Computed values

* MnCoNi2 (P4/mmm): r²SCAN elastic constant (C11) 224 GPa, elastic constant (C12) 134 GPa, elastic constant (C13) 152 GPa, elastic constant (C33) 254 GPa, elastic constant (C44) 131 GPa, elastic constant (C66) 116 GPa
* orthorhombic ordered SrIn0.75Ga0.25 (No. 25): r²SCAN elastic constant (C11) 33.2 GPa, elastic constant (C12) 22.3 GPa, elastic constant (C13) 18.0 GPa, elastic constant (C22) 64.3 GPa, elastic constant (C23) 19.0 GPa, elastic constant (C33) 59.2 GPa